r2SCAN predicts that Nb4AuAlC2 in P-6m2 has a unit-cell volume (Z = 1) of 118.4 Å³ and a volume per atom of 14.80 Å³. r2SCAN predicts that RhZr3 in Pm-3n has a unit-cell volume of 159.3 Å³ and a number of formula units Z of 2. PBE predicts that CdCo2Hg in Fm-3m (remark: not the ground state) has a unit-cell volume of 249.9 Å³ and a number of formula units Z of 4. PBEsol gives In2NiPd in C2/m a unit-cell volume (24 atoms) of 441.9 Å³ and a volume per atom of 18.41 Å³. PET-MAD-S 1.6 (machine-learned potential) gives PtSi in Cmcm a unit-cell volume (Z = 4) of 130.2 Å³. EAM (force field) predicts that Al4AuCu in Cmme has a unit-cell volume of 415.6 Å³ and a number of formula units Z of 4. vdW-DF-C09 gives SeSn3Te2 in P-3m1 a unit-cell volume of 182.3 Å³, a number of formula units Z of 1 and a volume per atom of 30.39 Å³. PET-OMAD-S (machine-learned potential) gives BGaIn2N4 in R3m a unit-cell volume (hexagonal axes, 24 atoms) of 289.2 Å³ and a volume per atom of 12.05 Å³. r2SCAN gives SiTc2 in Pnma a unit-cell volume of 162.4 Å³ and a number of atoms in the cell of 12. PET-OMAD-S+D3(BJ) (machine-learned potential) predicts that MoS2Te2W in Cm has a unit-cell volume of 231.5 Å³ and a number of atoms in the cell of 12. PBE gives B4DyNi4 in R-3m a unit-cell volume (hexagonal axes, 54 atoms) of 538.9 Å³. PBE gives gallium antimonide (GaSb) a unit-cell volume of 239.6 Å³, a number of atoms in the cell of 8 and a volume per atom of 29.95 Å³. r2SCAN+D4 predicts that lanthanum oxybromide (LaOBr) in P4/nmm has a unit-cell volume of 128.6 Å³ and a number of atoms in the cell of 6. r2SCAN predicts that Tl2SeSO4F2 in Pm has a unit-cell volume (Z = 1) of 192.6 Å³ and a volume per atom of 19.26 Å³. LDA gives BaGeNi2Si in I4mm a unit-cell volume (10 atoms) of 182.9 Å³ and a volume per atom of 18.29 Å³. PBEsol predicts that B4MgSc in Pmmm has a unit-cell volume (6 atoms) of 57.86 Å³. mBEEF predicts that AlPbPt6 in P4/mmm has a unit-cell volume (8 atoms) of 122.8 Å³ and a volume per atom of 15.35 Å³. PBEsol predicts that AgGa2InS4 in I4/m has a unit-cell volume (16 atoms) of 340.0 Å³ and a volume per atom of 21.25 Å³. PBEsol predicts that NOTi10 in P-1 has a unit-cell volume (Z = 1) of 174.5 Å³. PBEsol gives AcAl2CdMg in P42/mmc a unit-cell volume of 239.5 Å³ and a number of formula units Z of 2. r2SCAN+rVV10 predicts that hexagonal La2O3 in P-3m1 has a unit-cell volume of 81.20 Å³, a number of atoms in the cell of 5 and a volume per atom of 16.24 Å³. OFR2 predicts that Mo2N3Ta in R32 has a unit-cell volume (hexagonal axes) of 185.2 Å³, a number of formula units Z of 3 and a volume per atom of 10.29 Å³. r2SCAN+D3(BJ) gives laughing gas (N2O) in Pnma a unit-cell volume of 172.7 Å³ and a number of atoms in the cell of 12. r2SCAN+rVV10 gives Ba3Ge3Th2 in P63/mcm a unit-cell volume of 512.0 Å³, a number of formula units Z of 2 and a volume per atom of 32.00 Å³.